DFT results

MgRbSb (100) surface (P4/nmm), 21.8 Å thick layer
functional: HSE06
calculated energy band gap: 1.5 eV

Sn7Ge4Si (P3m1)
functional: PET-OMat-S (machine-learned potential)
lowest optical phonon frequency at Γ (imaginary shown as negative): 23.19 cm^-1

Ca5P8 (C2/m), C on P's site, site 4i at 0.45 0 0.34
functional: r2SCAN with HSE06 band edges
remark: further charges may be stable
ZPL energy for electron capture by the 0 charge state: 1.12 eV
Franck-Condon shift dFC for capture of an electron by a center of charge 0: 0.57 eV
mean energy of the phonons coupled to electron capture by a center of charge 0: 32 meV
lower-bound Huang-Rhys factor for capture of an electron by the defect with charge 0: 17.8
classical nonradiative multiphonon (NMP) barrier for electron capture in charge state 0: 0.13 eV
luminescence peak if a centre of charge 0 captures an electron radiatively: 0.55 eV

Nb₃W₅ (R3m)
functional: r2SCAN
calculated energy band gap: 0.0 eV

N₄Pa₃Sb (P4/mmm)
functional: r2SCAN
G: 62 GPa
Young's modulus E: 163 GPa

ClHSr (P4/nmm), free holes
functional: HSE06 + spin-orbit coupling
remark: The holes are so heavy that they may hop rather than move in bands, which the calculation assumes
Seebeck coefficient at 900 K and a carrier concentration of 1e+18 cm⁻³: 840 μV/K
Seebeck coefficient at 900 K and a carrier concentration of 1e+19 cm⁻³: 641 μV/K
Seebeck coefficient at 900 K and a carrier concentration of 1e+20 cm⁻³: 442 μV/K
Seebeck coefficient at 900 K and a carrier concentration of 1e+21 cm⁻³: 241 μV/K

La5Co2Sn (I4/mcm)
functional: r2SCAN
DOS at the Fermi level: 0.64 per eV per atom

Au5In4 (C2/m)
functional: r2SCAN
calculated fundamental gap including spin–orbit effects: 0.00 eV

Au₈Ge₂In₃ (C2/m)
functional: r2SCAN
DOS at the Fermi level: 0.28 per eV per atom

AgCdPu (P6̄m2)
functional: r2SCAN
wavelength of the dip in R(λ): 520 nm
dip reflectance: 54 %

In₂P₄SnZn (I4̄)
functional: r2SCAN+rVV10
G: 38 GPa
Young's modulus E: 98 GPa

SrCuSi4O10 (P4/ncc)
functional: HSE06
largest magnitude of the magnetisation integrated over one Cu-centred atomic sphere: 0.77 Bohr magnetons